rhombohedral lithium copper nickel fluoride LiCuNiF6 (R-3, No. 148); r2SCAN+rVV10; energy of the lowest non-ferromagnetic order relative to the ferromagnetic state: -126 meV per magnetic atom
tetragonal cobalt tantalum oxide CoTaO4 (I41md, No. 109); r2SCAN+U; energy of the lowest non-ferromagnetic order relative to the ferromagnetic state: -74 meV per magnetic atom
cubic intermetallic FeNiAl2 (Fm-3m, No. 225); DFT-r2SCAN; energy of the lowest non-ferromagnetic order relative to the ferromagnetic state: -107 meV per magnetic atom
tetragonal lanthanum manganese gallium germanide La2Mn2GaGe3 (I-4m2, No. 119); DFT-r2SCAN; energy of the lowest non-ferromagnetic order relative to the ferromagnetic state: -105 meV per magnetic atom